- RbCdCO3F in P-6m2: PBEsol+D3(BJ) unit cell volume 99.53 Å³, number of atoms in the cell 7, volume per atom 14.22 Å³
- CuInI4 in C2/m: LDA unit cell volume (12 atoms) 371.2 Å³
- gamma-H4IN: LDA conventional cell volume (12 atoms) 146.0 Å³, volume per atom 12.17 Å³
- BaSrIr2 in Amm2: r²SCAN volume of the unit cell 236.0 Å³, number of atoms in the cell 8
- Li2MgAs2 in P-421m: HSEsol unit cell volume (10 atoms) 199.6 Å³, volume per atom 19.96 Å³
- Rh6PbGe3Sb in P-6m2: r²SCAN cell volume (Z = 1) 178.5 Å³, volume per atom 16.23 Å³
- ordered SrTe0.75Se0.25 in Pm-3m: GGA-PBE unit cell volume 290.5 Å³, number of atoms in the cell 8
- CdZn5S4Te2 in P3m1: WC unit-cell volume 281.2 Å³, number of formula units Z 1
- Li11RbS16Sb3Ta in P21: r²SCAN+rVV10 volume of the conventional unit cell (64 atoms) 1469 Å³, volume per atom 22.95 Å³
- HfSi4Ti in Amm2: GGA-PBE conventional cell volume 184.5 Å³, number of formula units Z 2, volume per atom 15.38 Å³
- PtRhVW in Pmmm: PET-OMat-S (machine-learned potential) unit cell volume 58.31 Å³, number of formula units Z 1
- Cs2P in P-1: r²SCAN+rVV10 cell volume (6 atoms) 321.8 Å³, volume per atom 53.64 Å³